DFT results

compound  symmetry  case  measured  method  remark  result
BaPdZn3  I4mm  -  -  r2SCAN  -  density 6.816 g/cm³; mean distance to the nearest neighbour 2.774 Å; lattice constant a 4.483 Å; lattice constant c 10.66 Å; mean distance from the Pd site to its 5 nearest neighbours 2.612 Å
MoWS2Te2  P-6m2  -  -  rev-vdW-DF2  -  density 7.765 g/cm³; mean distance to the nearest neighbour 2.579 Å; lattice constant a 3.335 Å; lattice constant c 13.30 Å; mean distance from the W site to its 6 nearest neighbours 2.455 Å
Ga2SiO5  I41/amd  -  -  r2SCAN  -  density 4.76 g/cm³; energy above competing phases 37 meV/atom; cohesive energy 5.43 eV/atom
BaPt5Ge2  Immm  -  -  r2SCAN  -  density 14.21 g/cm³; energy above competing phases 29 meV/atom; cohesive energy 5.40 eV/atom; states at Fermi level 0.33 per eV per atom
Zr2Al4C5  R-3m  -  -  r2SCAN  -  density 4.40 g/cm³; energy above competing phases 29 meV/atom; cohesive energy 6.31 eV/atom; states at Fermi level 0.17 per eV per atom
Sc3Se5  C2/m  -  -  r2SCAN+rVV10  -  density 4.57 g/cm³; energy above competing phases 55 meV/atom; cohesive energy 5.07 eV/atom
spinel MgSc2S4  -  -  -  r2SCAN+rVV10  -  density 2.68 g/cm³; energy above competing phases -6 meV/atom; cohesive energy 5.29 eV/atom
Al3C2  P-3m1  -  -  r2SCAN  -  density 2.91 g/cm³; energy above competing phases 22 meV/atom; cohesive energy 5.38 eV/atom; states at Fermi level 0.02 per eV per atom
BiNbO4  Cm  -  BiNbO4 (phase not stated): density = 7.297 g/cm³ (from XRD lattice parameters)  r2SCAN  -  density 6.553 g/cm³; mean distance to the nearest neighbour 1.953 Å; lattice constant a 11.64 Å; lattice constant b 3.937 Å; lattice constant c 4.061 Å; β of the conventional cell 94.91 °
Mn2Co4GaGe  R-3m  -  -  r2SCAN  -  density 8.85 g/cm³; energy above competing phases -6 meV/atom; cohesive energy 4.27 eV/atom; states at Fermi level 0.44 per eV per atom
fluorite-type NbH2  -  -  cohesive energy = 4.13 eV per atom  r2SCAN  -  density 6.71 g/cm³; energy above competing phases -31 meV/atom; cohesive energy 3.97 eV/atom; states at Fermi level 0.31 per eV per atom
Ga2Si  C2  -  -  r2SCAN  -  density 4.64 g/cm³; energy above competing phases 68 meV/atom; cohesive energy 3.38 eV/atom; states at Fermi level 0.18 per eV per atom
amorphous Hf55Nb40Zr5 oxide  -  -  -  r2SCAN+rVV10  a learned potential made the glass  density 7.262 g/cm³; Young's modulus 121.531 GPa; mean coordination of the cations 6.269; mean bond length 2.068 Å; formation energy -3.349 eV/atom
Sc5AgHg2  I4/mcm  -  -  r2SCAN  -  density 6.98 g/cm³; energy above competing phases 88 meV/atom; cohesive energy 3.29 eV/atom; states at Fermi level 1.02 per eV per atom
SrCu2S2  I41/amd  -  -  r2SCAN  -  density 4.19 g/cm³; energy above competing phases 42 meV/atom; cohesive energy 4.18 eV/atom
Sr(SCN)2  C2/c  -  -  PBEsol  -  density 2.60 g/cm³; energy above competing phases 189 meV/atom
non-crystalline Ta–W–O (26.3 at.% Ta, 2 at.% W and 71.7 at.% O)  -  -  -  r2SCAN+rVV10  a learned potential made the glass  density 7.264 g/cm³; Young's modulus 86.080 GPa; mean coordination of the cations 5.536; mean bond length 1.940 Å; formation energy -2.959 eV/atom
Ti4WRu  P4/mmm  -  -  r2SCAN  -  density 8.323 g/cm³; mean distance to the nearest neighbour 2.676 Å; lattice constant a 3.141 Å; lattice constant c 9.637 Å; mean distance from the Ti site to its 14 nearest neighbours 2.935 Å
FeCu  P4/mmm  -  -  r2SCAN  -  density 8.40 g/cm³; energy above competing phases 130 meV/atom; cohesive energy 4.15 eV/atom; states at Fermi level 0.53 per eV per atom
Sr3Y2Si3  C2/c  -  -  r2SCAN  -  density 3.37 g/cm³; energy above competing phases 60 meV/atom; cohesive energy 4.02 eV/atom; states at Fermi level 0.40 per eV per atom
K3Pd2O4  Cmcm  -  -  r2SCAN  -  density 4.12 g/cm³
MgTiCuZn  F-43m  +1% biaxial strain in the (110) plane  -  r2SCAN  -  density 5.465 g/cm³; mean distance to the nearest neighbour 2.693 Å; shortest distance from Zn to its first shell of neighbours 2.695 Å; longest distance from Zn to its first shell of neighbours 2.720 Å; strain normal to the (110) plane -0.533 %
Hf24SnSi15  Imm2  -  -  r2SCAN  -  density 11.00 g/cm³; energy above competing phases 20 meV/atom; cohesive energy 6.45 eV/atom; states at Fermi level 0.61 per eV per atom
V4Mn3Al  R3m  -  -  r2SCAN  -  density 6.21 g/cm³; cohesive energy 4.24 eV/atom; states at Fermi level 0.51 per eV per atom